Simulation summary

[r²SCAN] GaAu5La6 (Immm): energy above hull = 67 meV/atom, cohesive energy = 4.43 eV/atom, states at Fermi level = 0.70 per eV per atom, unenhanced Sommerfeld coefficient = 19.9 mJ/(mol K²), density = 9.72 g/cm³, formation energy with spin-orbit coupling = -0.813 eV/atom
[r2SCAN+rVV10] Bi3Te (Pmmn): energy above hull = 104 meV/atom, cohesive energy = 2.55 eV/atom, states at Fermi level = 0.67 per eV per atom, unenhanced Sommerfeld coefficient = 6.36 mJ/(mol K²), density = 9.34 g/cm³
[r²SCAN] Zn2AgMg3 (P4/mmm): energy above hull = 45 meV/atom, cohesive energy = 1.94 eV/atom, states at Fermi level = 0.27 per eV per atom, unenhanced Sommerfeld coefficient = 3.78 mJ/(mol K²), density = 4.90 g/cm³
[PBEsol+DMFT] Co6BSn2 (P-62m): electronic heat capacity coefficient γ = 108.18 mJ/(mol K²)
[PBEsol+DMFT] (110)-oriented Fe3Ti2Zr surface (P4/mmm), 4.2 Å film: electronic heat capacity coefficient γ = 42.420 mJ/(mol K²)
[r²SCAN] Zr4IrCu3 (R-3m): energy above hull = 45 meV/atom, cohesive energy = 5.55 eV/atom, states at Fermi level = 0.83 per eV per atom, unenhanced Sommerfeld coefficient = 15.68 mJ/(mol K²), density = 8.89 g/cm³, formation energy with spin-orbit coupling = -0.360 eV/atom
[PBEsol+DMFT] Ni2FeAlC (P4/mmm): electronic heat capacity coefficient γ = 13.090 mJ/(mol K²)
[r²SCAN] NiY3B7 (Cmcm): energy above hull = 95 meV/atom, cohesive energy = 6.04 eV/atom, states at Fermi level = 0.34 per eV per atom, unenhanced Sommerfeld coefficient = 8.9 mJ/(mol K²), density = 5.27 g/cm³
[PBEsol+DMFT] delta-Ni2Al3, -1% uniaxial strain along [11-20]: electronic heat capacity coefficient γ = 3.335 mJ/(mol K²)
[r²SCAN] In2Sc3 (R-3m): energy above hull = 48 meV/atom, cohesive energy = 3.84 eV/atom, states at Fermi level = 0.86 per eV per atom, unenhanced Sommerfeld coefficient = 10.15 mJ/(mol K²), density = 5.28 g/cm³
[a learned potential, harmonic, on a structure that the potential relaxed and DFT didn't] Au (Cmcm): ratio of the lowest phonon gap's upper edge to its lower (1 if there is no gap) by a learned potential = 1, zero-point energy by a learned potential = 17.8 meV per atom, vibrational entropy at 298 K by a learned potential = 46.6 J/(mol K) [measured: Au (fcc, Fm-3m): standard entropy = 47.4 J/(mol K) (298.15 K)]
[PBEsol+DMFT] ZrTiCN (R3m), -2.4% uniaxial strain along [1-100]: electronic heat capacity coefficient γ = 3.140 mJ/(mol K²)
[r²SCAN] HgPtCs2 (P-3m1): energy above hull = 0.0 meV/atom, cohesive energy = 2.13 eV/atom, states at Fermi level = 0.35 per eV per atom, unenhanced Sommerfeld coefficient = 3.28 mJ/(mol K²), density = 6.71 g/cm³, formation energy with spin-orbit coupling = -0.242 eV/atom
[r2SCAN+rVV10] La8As3PTe4 (R-3m): energy above hull = 1 meV/atom, cohesive energy = 5.44 eV/atom, states at Fermi level = 0.43 per eV per atom, unenhanced Sommerfeld coefficient = 16.3 mJ/(mol K²), density = 6.23 g/cm³, formation energy with spin-orbit coupling = -1.905 eV/atom
[r2SCAN, harmonic] ZrPt4Ga6 (P-6m2): ratio of the lowest phonon gap's upper edge to its lower (1 if there is no gap) by r2SCAN = 1, zero-point energy by r2SCAN = 24.8 meV per atom, vibrational entropy at 298 K by r2SCAN = 440 J/(mol K)
[r²SCAN] Co4HfAs2 (P42/mnm): energy above hull = 73 meV/atom, cohesive energy = 4.77 eV/atom, states at Fermi level = 0.34 per eV per atom, unenhanced Sommerfeld coefficient = 5.60 mJ/(mol K²), density = 10.18 g/cm³, formation energy with spin-orbit coupling = -0.335 eV/atom
[r2SCAN+U] Mn3Mg8O11 (R-3m): vibrational entropy (50 K) = 7 J/(mol K), vibrational entropy (100 K) = 48 J/(mol K), vibrational entropy (200 K) = 202 J/(mol K), vibrational entropy (298 K) = 352 J/(mol K), vibrational entropy (600 K) = 684 J/(mol K), vibrational entropy (1000 K) = 953 J/(mol K)
[r2SCAN+U] Fe8MnZn3O16 (P-4m2): vibrational entropy (50 K) = 20 J/(mol K), vibrational entropy (100 K) = 101 J/(mol K), vibrational entropy (200 K) = 314 J/(mol K), vibrational entropy (298 K) = 510 J/(mol K), vibrational entropy (600 K) = 932 J/(mol K), vibrational entropy (1000 K) = 1277 J/(mol K)
[r²SCAN] ZnCuCaSi2 (I-4m2): energy above hull = 0.0 meV/atom, cohesive energy = 3.77 eV/atom, states at Fermi level = 0.20 per eV per atom, unenhanced Sommerfeld coefficient = 2.40 mJ/(mol K²), density = 4.45 g/cm³
[r²SCAN] VCoRu2 (P4/mmm): energy above hull = 117 meV/atom, cohesive energy = 5.57 eV/atom, states at Fermi level = 0.92 per eV per atom, unenhanced Sommerfeld coefficient = 8.72 mJ/(mol K²), density = 10.25 g/cm³
[r²SCAN] Be3MgO4 (Cm): mean linear thermal expansion coefficient at 300 K = 5.785 10⁻⁶/K, mean Grüneisen parameter at 300 K = 1.057, heat capacity at constant pressure at 300 K = 119.20 J/(mol K), entropy at 298.15 K = 78.120 J/(mol K)
[r²SCAN] NaYbSO4F (C2/c): energy above hull = 155 meV/atom, cohesive energy = 4.70 eV/atom, states at Fermi level = 0.21 per eV per atom, unenhanced Sommerfeld coefficient = 4.00 mJ/(mol K²), density = 4.46 g/cm³, formation energy with spin-orbit coupling = -2.400 eV/atom
[r²SCAN] HfCrCuS4 (P21/m): energy above hull = 90 meV/atom, cohesive energy = 4.82 eV/atom, states at Fermi level = 0.24 per eV per atom, unenhanced Sommerfeld coefficient = 3.92 mJ/(mol K²), density = 5.16 g/cm³, formation energy with spin-orbit coupling = -1.162 eV/atom
[r²SCAN] NbV2Sn (P4/mmm): energy above hull = 35 meV/atom, cohesive energy = 4.90 eV/atom, states at Fermi level = 0.76 per eV per atom, unenhanced Sommerfeld coefficient = 7.20 mJ/(mol K²), density = 7.86 g/cm³, formation energy with spin-orbit coupling = -0.138 eV/atom